First-principles data

When CsFeO2 (space group Fd-3m) is calculated with r2SCAN+U, the shear modulus is 22.1 GPa, the Young's modulus is 60.8 GPa, the Poisson ratio is 0.38, the density is 4.71 g/cm³, the hydrostatic bulk modulus is 82.2 GPa and the universal anisotropy index is 3.3.
We ran r2SCAN+rVV10 on K2TeSe3 (space group P21/c) and found that its shear modulus is 6.1 GPa, its Young's modulus is 15.9 GPa, its Poisson ratio is 0.30, its density is 3.55 g/cm³, its hydrostatic bulk modulus is 13.2 GPa and its universal anisotropy index is 4.0.
When V4As3 (space group Cmcm) is calculated with GGA-PBEsol, the shear modulus is 87 GPa and the Young's modulus is 222 GPa.
When C4H8Cl2NpO3 (space group C2/c) is calculated with r2SCAN+rVV10, the shear modulus is 8.4 GPa, the Young's modulus is 21.5 GPa, the Poisson ratio is 0.28, the density is 3.22 g/cm³, the hydrostatic bulk modulus is 14.9 GPa and the universal anisotropy index is 1.6.
When As1 N1 Sc3 (space group Cmcm) is calculated with r²SCAN, the shear modulus is 86.6 GPa, the Young's modulus is 209 GPa, the Poisson ratio is 0.21, the density is 4.52 g/cm³, the hydrostatic bulk modulus is 118 GPa and the universal anisotropy index is 0.17.
When CdIn2SnP4 (space group I-42m) is calculated with r²SCAN, the shear modulus is 33 GPa and the Young's modulus is 85 GPa.
We ran r²SCAN on Fe5 Si4 W1 (space group P4/mmm) and found that its shear modulus is 151 GPa, its Young's modulus is 375 GPa, its Poisson ratio is 0.24, its density is 8.89 g/cm³, its hydrostatic bulk modulus is 242 GPa and its universal anisotropy index is 0.07.
We ran r²SCAN on In1 Ni1 Pt2 (space group I4/mmm) and found that its shear modulus is 63.8 GPa, its Young's modulus is 173 GPa, its Poisson ratio is 0.35, its density is 15.3 g/cm³, its hydrostatic bulk modulus is 194 GPa and its universal anisotropy index is 0.46.
When Y2NiRuO6 (space group P21/c) is calculated with r²SCAN, the shear modulus is 77 GPa and the Young's modulus is 204 GPa.
We ran r²SCAN on Cu3Zr2N2S3 (space group R3m) and found that its shear modulus is 40 GPa and its Young's modulus is 108 GPa.
When Bi1 La3 Rb4 Se8 (space group R-3m) is calculated with r2SCAN+rVV10, the shear modulus is 21.1 GPa, the Young's modulus is 53.1 GPa, the Poisson ratio is 0.26, the density is 5.01 g/cm³, the hydrostatic bulk modulus is 36.7 GPa and the universal anisotropy index is 0.89.
When Au1 Rh2 Si4 (space group R-3m) is calculated with r²SCAN, the shear modulus is 32.7 GPa, the Young's modulus is 91.8 GPa, the Poisson ratio is 0.40, the density is 7.80 g/cm³, the hydrostatic bulk modulus is 158 GPa and the universal anisotropy index is 3.3.
When Nb3 Te4 Ti1 V1 (space group Cm) is calculated with r²SCAN, the shear modulus is 39 GPa and the Young's modulus is 97 GPa.
When B2 La3 N3 Ni2 (I4/mmm) is measured, the density is 6.942 g/cm³ (tetragonal, calculated from X-ray cell). When B2 La3 N3 Ni2 (space group I4/mmm) is calculated with r²SCAN, the shear modulus is 71.6 GPa, the Young's modulus is 186 GPa, the Poisson ratio is 0.30, the density is 7.06 g/cm³, the hydrostatic bulk modulus is 152 GPa and the universal anisotropy index is 0.02.
When MgMnF5 (space group P-1) is calculated with r2SCAN+U, the shear modulus is 38.2 GPa, the Young's modulus is 94.9 GPa, the Poisson ratio is 0.24, the density is 3.33 g/cm³, the hydrostatic bulk modulus is 58.4 GPa and the universal anisotropy index is 2.3.
When HfF4·3H2O (space group P21/c) is calculated with r2SCAN+rVV10, the shear modulus is 14.4 GPa, the Young's modulus is 37.7 GPa, the Poisson ratio is 0.31, the density is 4.05 g/cm³, the hydrostatic bulk modulus is 27.1 GPa and the universal anisotropy index is 4.6.